Computed values

1. trigonal InAl2P2As (P3m1, #156): DFT-PBEsol cell volume (Z = 1) 136.9 Å³
2. orthorhombic LaFeO3 (Imma, #74): r²SCAN+U cell volume (20 atoms) 243.4 Å³
3. monoclinic MnPtNi4 (P2/m, #10): r²SCAN+rVV10 cell volume 70.65 Å³, number of atoms in the cell 6, volume per atom 11.77 Å³
4. monoclinic CaF2·4H2O (C2, #5): r²SCAN+D3 cell volume 270.0 Å³, number of atoms in the cell 30